FrLuTe2 in P63/mmc by r²SCAN+SOC => unit-cell volume (8 atoms) 312.6 Å³
rutile-type IrO2 by optB88-vdW => unit-cell volume (Z = 2) 65.71 Å³
CrMo2VO6 in R3 by r²SCAN+rVV10 => unit-cell volume (hexagonal axes, Z = 3) 291.2 Å³
Pt2Si in I4/mmm by r²SCAN => unit-cell volume 92.64 Å³, number of formula units Z 2
Fe3Pt in Immm by PET-OMat-S (machine-learned potential) => unit-cell volume (Z = 2) 103.8 Å³
Ga2AlN3 in P3m1 by LDA => unit-cell volume (Z = 2) 129.3 Å³, volume per atom 10.78 Å³
Mo2Si in I4/mmm by TPSS => unit-cell volume 86.57 Å³, number of atoms in the cell 6
Al2Ru2LaB in P4/mmm by HISS => unit-cell volume 98.98 Å³, number of atoms in the cell 6
MgYPd5As2 in P4/mmm by MACE-MPA-0 (machine-learned potential) => unit-cell volume (9 atoms) 154.7 Å³
Cd6BeS7 in R3 by HSE06 => unit-cell volume (hexagonal axes, 42 atoms) 986.2 Å³, volume per atom 23.48 Å³
ScSr2O3Cl in C2/m by r²SCAN+rVV10 => unit-cell volume 463.4 Å³, number of atoms in the cell 28
Ir by PBE => unit-cell volume (4 atoms) 58.06 Å³, volume per atom 14.51 Å³
CdCO3 in Cmcm by r²SCAN => unit-cell volume (20 atoms) 238.6 Å³
FeMn3C4 in Pmm2 by r²SCAN+rVV10 => unit-cell volume (Z = 1) 78.99 Å³
WMo2 in Fmmm by r²SCAN => unit-cell volume (Z = 4) 189.6 Å³
FeGaV6 in Pm-3 by r²SCAN => unit-cell volume (8 atoms) 102.6 Å³, volume per atom 12.83 Å³
Hf3CdN4 in Pm-3m by rSCAN => unit-cell volume (8 atoms) 94.78 Å³, volume per atom 11.85 Å³
Cu2ZrTe3 in C2/m by PBEsol => unit-cell volume (Z = 4) 577.0 Å³, volume per atom 24.04 Å³
Cr2CuSe2SCl in P4_1 by r²SCAN => unit-cell volume 541.5 Å³, number of atoms in the cell 28
Al8Ni4Th in I4/mmm by r²SCAN => unit-cell volume 379.5 Å³, number of formula units Z 2
YScN2 in C2/m by PBE => unit-cell volume 210.9 Å³, number of atoms in the cell 16
Ga3Cu5O8 in R-3m by r²SCAN => unit-cell volume (hexagonal axes) 523.2 Å³, number of formula units Z 3, volume per atom 10.90 Å³
Ti5Ta3 in P4/mmm by PBEsol (remark: doubtful: it relaxed to a cell whose proportions differ from the given one's by over 8%) => unit-cell volume (Z = 1) 134.9 Å³
Cd2PbSeTe2 in P3m1 by SevenNet-0 (machine-learned potential) => unit-cell volume 222.7 Å³, number of formula units Z 1, volume per atom 37.12 Å³